Computed values

PBEsol+DMFT predicts that Ni2Al3 (space group I4/mmm) has a Sommerfeld parameter γ of 2.940 mJ/(mol K²).

PBEsol+DMFT gives IrAg2NiAl4 (space group Fmm2) a Sommerfeld parameter γ of 4.944 mJ/(mol K²).

PBEsol+DMFT predicts that CuCN2 (space group R-3m) (-4.5% uniaxial strain along [0001]) has a Sommerfeld parameter γ of 4.208 mJ/(mol K²).

PBEsol+DMFT predicts that BaRuCoAs2 (space group I-4m2) has a Sommerfeld parameter γ of 6.480 mJ/(mol K²).

PBEsol+DMFT gives WRu4Al3 (space group I4/mmm) a Sommerfeld parameter γ of 5.688 mJ/(mol K²).

PBEsol+DMFT predicts that Ca2Rh3As (space group R-3m) (+1% biaxial strain in the (0001) plane) has a Sommerfeld parameter γ of 8.742 mJ/(mol K²).

PBEsol+DMFT gives SrPtPdGa2 (space group I-4m2) a Sommerfeld parameter γ of 5.725 mJ/(mol K²).

PBEsol+DMFT predicts that RuAgZnSn (space group F-43m) has a Sommerfeld parameter γ of 6.464 mJ/(mol K²).

PBEsol+DMFT gives LaNi2C4 (space group I41/amd) a Sommerfeld parameter γ of 4.928 mJ/(mol K²).

PBEsol+DMFT gives NiIn2 (space group Fm-3m) (on the lattice of AuIn2) a Sommerfeld parameter γ of 5.064 mJ/(mol K²).

PBEsol+DMFT predicts that Ti3B2O (space group C2/m) has a Sommerfeld parameter γ of 4.056 mJ/(mol K²).

PBEsol+DMFT gives RhPt2Cu (space group Pmmm) a Sommerfeld parameter γ of 13.408 mJ/(mol K²).